| Formula | Space group | Functional | Result |
|---|---|---|---|
| ordered GaSb0.5P0.5 | No. 122 | HSE06 | unit cell volume 387.7 Å³; number of atoms in the cell 16 |
| Ge3Si | No. 115 | r2SCAN | unit cell volume 88.16 Å³; number of formula units Z 1 |
| AgVO2(IO3)2 | Pccn | PBE+U | unit cell volume 2909 Å³; number of atoms in the cell 192 |
| Ta2TiN3 | Amm2 | SevenNet-0 (machine-learned potential) | unit cell volume (Z = 2) 128.0 Å³ |
| D019 yttrium trialuminide | No. 194 | r2SCAN | unit cell volume 156.8 Å³; number of formula units Z 2 |
| Nb4C3 | No. 160 | MACE-MPA-0 (machine-learned potential) | unit cell volume (hexagonal axes) 263.6 Å³; number of formula units Z 3 |
| RbAlSb2 | No. 33 | r²SCAN+rVV10 | unit cell volume 577.6 Å³; number of atoms in the cell 16 |
| InAlSb2 | P-4m2 | PET-MAD-S 1.6+D3(BJ) (machine-learned potential) | unit cell volume 126.4 Å³; number of formula units Z 1; volume per atom 31.61 Å³ |
| MgLa3N | Pmmm | r²SCAN+SOC | unit cell volume (5 atoms) 140.8 Å³ |
| ScTi4N5 | Immm | r2SCAN | unit cell volume 196.0 Å³; number of formula units Z 2 |
| C22H34CoN2O20Zn | No. 2 | r²SCAN+U+rVV10 | unit cell volume (80 atoms) 694.4 Å³ |
| InAl2NSb2 | Cm | HSE03 | unit cell volume 277.1 Å³; number of formula units Z 2; volume per atom 23.09 Å³ |
| GeSi8C | R3m | r2SCAN | unit cell volume (hexagonal axes) 552.8 Å³; number of formula units Z 3 |
| PdSeTe | No. 29 | revTPSS | unit cell volume (Z = 4) 259.6 Å³ |
| ZrSiO4 (zirconium(IV) silicate) | No. 125 | PBEsol | unit cell volume 116.2 Å³; number of formula units Z 2; volume per atom 9.682 Å³ |
| In2GaAs3 | No. 156 | PET-OMat-S+D3(BJ) (machine-learned potential) | unit cell volume (6 atoms) 160.4 Å³ |
| Rh3Te4 | No. 166 | rev-vdW-DF2 | unit cell volume (hexagonal axes) 481.2 Å³; number of atoms in the cell 21 |
| InSe | Pnnm | PBEsol | unit cell volume 202.9 Å³; number of formula units Z 4 |
| Cu3MgV4O14 | No. 1 | r²SCAN+U+rVV10 | unit cell volume 288.4 Å³; number of formula units Z 1 |
| KNbSe2 | P63/mmc | r²SCAN+rVV10 | unit cell volume 181.0 Å³; number of formula units Z 2 |
| CaIrGe2 | No. 166 | r2SCAN | unit cell volume (hexagonal axes, Z = 3) 234.7 Å³ |
| Pd3Pt4Al | No. 139 | r²SCAN+rVV10 | unit cell volume 234.7 Å³; number of atoms in the cell 16; volume per atom 14.67 Å³ |
| La2Cu3Ge | No. 25 | r²SCAN+SOC | unit cell volume 129.3 Å³; number of formula units Z 1 |
| Lu3As2Bi | No. 164 | HSE06 | unit cell volume 151.3 Å³; number of formula units Z 1 |
| Si (elemental silicon) | - | GFN1-xTB (tight binding) | unit cell volume 175.9 Å³; number of atoms in the cell 8 |
| Hf3Zr2Ni2 | No. 15 | r2SCAN | unit cell volume 546.8 Å³; number of atoms in the cell 28; volume per atom 19.53 Å³ |
| ScGa3Al2N6 | No. 156 | PBE | unit cell volume (Z = 1) 142.2 Å³; volume per atom 11.85 Å³ |
| GeSb2S2Te2 | No. 8 | MACE-MPA-0 (machine-learned potential) | unit cell volume (Z = 4) 870.8 Å³ |
| K2PaF6 | No. 136 | r2SCAN | unit cell volume (18 atoms) 382.3 Å³ |
| Cd3HgS2Te2 | P3m1 | r2SCAN | unit cell volume 241.6 Å³; number of formula units Z 1; volume per atom 30.20 Å³ |
| In3AlSb4 | No. 8 | LDA | unit cell volume 516.3 Å³; number of formula units Z 2 |
| CdZn3Se2STe | Cm | r2SCAN | unit cell volume 395.7 Å³; number of formula units Z 2 |